Compound; Symmetry; Functional; Remark; Result
monoclinic GaBiS2; P2/c, #13; DFT-HSE06; -; "conventional cell volume 180.1 Å³; number of atoms in the cell 8"
CrNbWN3; P3m1; TM; "not the ground state; doubtful"; "unit-cell volume 58.61 Å³; number of atoms in the cell 6"
triclinic In3Ga2AsNSb3; P1, #1; SevenNet-l3i5+D3(BJ) (machine-learned potential); -; "unit cell volume (10 atoms) 262.2 Å³; volume per atom 26.22 Å³"
hexagonal diamond (C); -; DFT-PBE; -; "unit cell volume (4 atoms) 22.82 Å³; volume per atom 5.704 Å³"